Calculated properties

Within DFT (LDA), Cu₂AlSn [P6̄m2] is found to have a volume of the conventional unit cell of 64.53 Å³ and a number of atoms in the cell of 4.
AuAg₈ [I4/mmm] was studied in DFT-PBEsol, where its volume of the unit cell (18 atoms) equals 299.8 Å³ and its volume per atom equals 16.66 Å³.
YPo [Fm3̄m] was studied in DFT-r2SCAN, where its unit cell volume equals 254.4 Å³ and its number of formula units Z equals 4.
RbAgScF₆ [Imma] was studied in r²SCAN+rVV10, where its conventional cell volume (36 atoms) equals 613.4 Å³.
Pb₃(IO₃)₂Cl₄ [C2/c] was studied in DFT-r2SCAN, where its unit cell volume equals 1224 Å³ and its number of formula units Z equals 4.
CaLaCu₂As₂ [P3̄m1] was studied in DFT-HSE06, where its volume of the conventional unit cell equals 125.2 Å³ and its number of atoms in the cell equals 6.
ZrTiSe₂H₂Br₂ [R3m] was studied in HSE06+D3, where its unit cell volume (hexagonal axes) equals 431.4 Å³ and its number of formula units Z equals 3.
Cu₂Ni₃O₅ [C2/c] was studied in DFT-r2SCAN, where its unit cell volume (40 atoms) equals 373.2 Å³.
Within DFT (LDA), Ba2CuAu [P63/mmc] is found to have a cell volume V (8 atoms) of 275.2 Å³.
FeCo8Se4S4 [I4/mmm] was studied in DFT-PBEsol, where its conventional cell volume (34 atoms) equals 484.1 Å³ and its volume per atom equals 14.24 Å³.
CoAl₃ [C2/m] was studied in DFT-r2SCAN, where its cell volume V equals 456.0 Å³ and its number of formula units Z equals 8.
In₂Ga₃AlSb₆ [Cm] was studied in SevenNet-l3i5 (machine-learned potential), where its volume of the unit cell equals 772.0 Å³, its number of formula units Z equals 2 and its volume per atom equals 32.17 Å³.